Simulation summary

* Sc2MnFeRu2 [Ama2]: r2SCAN meta-GGA largest atom-resolved magnetic moment 3.17 μ_B, saturation magnetic polarisation Js 0.00 T, unsigned degree of spin polarisation at EF 0.00 %, energetic preference for ferromagnetism over the lowest-lying alternative ordering -24 meV per magnetic atom
* CeCoH6 [R-3m]: r2SCAN meta-GGA mn* parallel to the (001) plane 0.92 m₀, c-axis electron effective mass 0.95 m₀
* Zr5Fe4Ir [P4/mmm]: r2SCAN meta-GGA calculated band gap in the presence of spin-orbit coupling 0.00 eV
* La2AgSn2 [C2/m]: r2SCAN meta-GGA mean atomic volume 29 Å^3/atom